Simulation summary

hexagonal YGaC₃ (P6/mmm) by DFT-r2SCAN => magnetic moment 0.00 μB/atom
trigonal CuMn₂O₆ (P3̄1m) by r2SCAN+U+rVV10 => states at the Fermi level per eV per atom of its element (Cu 3d) 0.089, states at the Fermi level per eV per atom of its element (Mn 3d) 0.10, states at the Fermi level per eV per atom of its element (O 2p) 0.25
Sr3NiTa2O9 (P-3m1) by r2SCAN+U => bulk modulus 164 GPa
LiLa2NbO6 (P21/c) by DFT-PBEsol => formation energy -3.15 eV/atom